DFT results

* Ca3PtSn3Ge2 (P-62m, no. 189): r2SCAN meta-GGA energy above hull 41 meV/atom, cohesive energy 3.95 eV/atom, states at Fermi level 0.34 per eV per atom, unenhanced Sommerfeld coefficient 7.20 mJ/(mol K²), density 6.35 g/cm³, formation energy with spin-orbit coupling -0.669 eV/atom
* V7W6 (R-3m, no. 166): r2SCAN meta-GGA energy above hull 98 meV/atom, cohesive energy 6.17 eV/atom, states at Fermi level 0.68 per eV per atom, unenhanced Sommerfeld coefficient 20.9 mJ/(mol K²), density 12.86 g/cm³, formation energy with spin-orbit coupling 0.029 eV/atom
* Y2Pd5Ge3 (Cmc2_1, no. 36): r2SCAN meta-GGA energy above hull 53 meV/atom, cohesive energy 4.84 eV/atom, states at Fermi level 0.38 per eV per atom, unenhanced Sommerfeld coefficient 9.0 mJ/(mol K²), density 8.77 g/cm³
* Ca3Pt2Ga3 (Cmcm, no. 63): r2SCAN meta-GGA energy above hull 25 meV/atom, cohesive energy 4.13 eV/atom, states at Fermi level 0.55 per eV per atom, unenhanced Sommerfeld coefficient 10.40 mJ/(mol K²), density 6.89 g/cm³, formation energy with spin-orbit coupling -0.855 eV/atom
* V2NiGa (P4/mmm, no. 123): r2SCAN meta-GGA energy above hull 12 meV/atom, cohesive energy 4.50 eV/atom, states at Fermi level 0.92 per eV per atom, unenhanced Sommerfeld coefficient 8.68 mJ/(mol K²), density 7.48 g/cm³
* La11Zn4Al9 (Cmmm): r2SCAN meta-GGA energy above hull 87 meV/atom, cohesive energy 3.76 eV/atom, states at Fermi level 0.59 per eV per atom, unenhanced Sommerfeld coefficient 33.4 mJ/(mol K²), density 5.37 g/cm³
* CaPd2Ge (Cmcm): r2SCAN meta-GGA energy above hull 70 meV/atom, cohesive energy 4.26 eV/atom, states at Fermi level 0.38 per eV per atom, unenhanced Sommerfeld coefficient 3.56 mJ/(mol K²), density 7.23 g/cm³
* VNiRuGa (I-4m2, no. 119): r2SCAN meta-GGA energy above hull 59 meV/atom, cohesive energy 4.99 eV/atom, states at Fermi level 0.36 per eV per atom, unenhanced Sommerfeld coefficient 3.36 mJ/(mol K²), density 9.19 g/cm³
* Mo3Ru (Pm-3n): r2SCAN meta-GGA energy above hull 72 meV/atom, cohesive energy 5.74 eV/atom, states at Fermi level 1.00 per eV per atom, unenhanced Sommerfeld coefficient 9.48 mJ/(mol K²), density 10.6 g/cm³
* Ca3IrZn2 (Pnma): r2SCAN meta-GGA energy above hull 0.0 meV/atom, cohesive energy 3.10 eV/atom, states at Fermi level 0.56 per eV per atom, unenhanced Sommerfeld coefficient 7.98 mJ/(mol K²), density 4.81 g/cm³, formation energy with spin-orbit coupling -0.367 eV/atom
* La4SiSbSe2 (P2/m, no. 10): r2SCAN+rVV10 energy above hull 32 meV/atom, cohesive energy 5.48 eV/atom, states at Fermi level 0.29 per eV per atom, unenhanced Sommerfeld coefficient 5.52 mJ/(mol K²), density 5.86 g/cm³, formation energy with spin-orbit coupling -1.735 eV/atom
* Fe14CoGe (Cmmm, no. 65): r2SCAN meta-GGA energy above hull 14 meV/atom, cohesive energy 4.67 eV/atom, states at Fermi level 0.49 per eV per atom, unenhanced Sommerfeld coefficient 18.4 mJ/(mol K²), density 8.04 g/cm³
* CeRhGe3 (I4mm, no. 107): r2SCAN meta-GGA energy above hull 0.0 meV/atom, cohesive energy 4.97 eV/atom, states at Fermi level 0.33 per eV per atom, unenhanced Sommerfeld coefficient 3.85 mJ/(mol K²), density 7.85 g/cm³; vs expt.: Sommerfeld coefficient 40 mJ/(mol K²) (BaNiSn3 type)
* Sc8FeGa2 (C2/m, no. 12): r2SCAN meta-GGA energy above hull 66 meV/atom, cohesive energy 4.12 eV/atom, states at Fermi level 0.64 per eV per atom, unenhanced Sommerfeld coefficient 16.6 mJ/(mol K²), density 4.05 g/cm³
* La8NiRh2C (P2/m, no. 10): r2SCAN meta-GGA energy above hull 86 meV/atom, cohesive energy 4.88 eV/atom, states at Fermi level 1.10 per eV per atom, unenhanced Sommerfeld coefficient 31.2 mJ/(mol K²), density 6.22 g/cm³
* AgZn2 (C2/m, no. 12): r2SCAN meta-GGA energy above hull 18 meV/atom, cohesive energy 1.97 eV/atom, states at Fermi level 0.23 per eV per atom, unenhanced Sommerfeld coefficient 1.65 mJ/(mol K²), density 8.74 g/cm³
* LaCoZn2Ga (P4/mmm, no. 123): r2SCAN meta-GGA energy above hull 131 meV/atom, cohesive energy 3.19 eV/atom, states at Fermi level 0.32 per eV per atom, unenhanced Sommerfeld coefficient 3.80 mJ/(mol K²), density 6.90 g/cm³
* Mn4InSnC2 (P-6m2): r2SCAN meta-GGA energy above hull 95 meV/atom, cohesive energy 4.22 eV/atom, states at Fermi level 0.38 per eV per atom, unenhanced Sommerfeld coefficient 7.20 mJ/(mol K²), density 7.49 g/cm³, formation energy with spin-orbit coupling 0.005 eV/atom
* ScCo2Ga3 (P6/mmm, no. 191): r2SCAN meta-GGA energy above hull 106 meV/atom, cohesive energy 3.98 eV/atom, states at Fermi level 0.65 per eV per atom, unenhanced Sommerfeld coefficient 9.18 mJ/(mol K²), density 7.06 g/cm³
* LaMg2Cu9 (P6_3/mmc, no. 194): r2SCAN meta-GGA energy above hull 0.0 meV/atom, cohesive energy 3.68 eV/atom, states at Fermi level 0.38 per eV per atom, unenhanced Sommerfeld coefficient 10.9 mJ/(mol K²), density 7.14 g/cm³
* BaMg3Zn (P6_3/mmc, no. 194): r2SCAN meta-GGA energy above hull 102 meV/atom, cohesive energy 1.75 eV/atom, states at Fermi level 0.68 per eV per atom, unenhanced Sommerfeld coefficient 8.00 mJ/(mol K²), density 3.29 g/cm³
* ScZrAg6 (C2/m, no. 12): r2SCAN meta-GGA energy above hull 64 meV/atom, cohesive energy 3.45 eV/atom, states at Fermi level 0.47 per eV per atom, unenhanced Sommerfeld coefficient 8.80 mJ/(mol K²), density 8.91 g/cm³
* SrPd5Sb2 (Immm, no. 71): r2SCAN meta-GGA energy above hull 67 meV/atom, cohesive energy 4.00 eV/atom, states at Fermi level 0.53 per eV per atom, unenhanced Sommerfeld coefficient 9.92 mJ/(mol K²), density 8.88 g/cm³, formation energy with spin-orbit coupling -0.576 eV/atom
* Rh5Ga6 (Immm, no. 71): r2SCAN meta-GGA energy above hull 10 meV/atom, cohesive energy 4.70 eV/atom, states at Fermi level 0.30 per eV per atom, unenhanced Sommerfeld coefficient 7.7 mJ/(mol K²), density 9.85 g/cm³